DFT results

crystal & space group & functional & total spin moment [μB/formula unit] \\
\hline
Hf4SeS3 & P-6m2, hexagonal & r2SCAN & 0.00 \\
lead monoxide (PbO) & Fm-3m, cubic & HSE06 & 0.00 \\